DFT results

| formula | space group | method | remark | result |
|---|---|---|---|---|
| CaFeVO5 | Pbam | r²SCAN | - | magnetic moment 0.00 μB per formula unit |
| Ag3TaS4 | P-43m | r²SCAN | - | magnetic moment 0.00 μB/formula unit |
| ZnIn2SnP4 | I-4 | r2SCAN+rVV10 | - | total magnetic moment per formula unit 0.00 μB |
| isoferroplatinum (FePt3) | - | TPSS | not the ground state | net magnetic moment 4.38 μB/formula unit |
| LiTmTa5 | P4/nmm | r²SCAN | 4f moments left out; the magnetic order is undecided | net magnetic moment 0.00 μB per formula unit |
| EuCu4Sn2 | I4/mcm | r²SCAN | another spin order may be lower | total spin moment per formula unit 7.03 μB |
| Mn6O7F5 | P1 | r2SCAN+U | - | magnetic moment per formula unit 15.00 μB |
| TaWV2S8 | Pmm2 | HSEsol | another spin order may be lower | magnetic moment per formula unit 2.87 μB |
| B2 YRh | Pm-3m | PBE | - | total magnetic moment per formula unit 0.00 μB |
| CaNiCo2O6 | P63/m | r²SCAN | - | net magnetic moment per formula unit 0.00 μB |
| LaEuTi2O6 | Imm2 | r²SCAN | the magnetic order is undecided | total magnetic moment 6.64 μB per formula unit |
| 4H hexagonal perovskite BaGeO3 | - | r²SCAN | - | total magnetic moment 0.00 μB/formula unit |
| CaLa3Mg5 | P4/nmm | r²SCAN | the magnetic order is undecided | net moment 0.14 μB/formula unit |
| La3Ni13B2 | P6/mmm | r²SCAN | - | net moment per formula unit 0.00 μB |
| KSCl5 | C2 | r²SCAN | - | net magnetic moment 0.00 μB per formula unit |
| BaAgAs | P63/mmc | r²SCAN | - | total spin moment 0.00 μB per formula unit |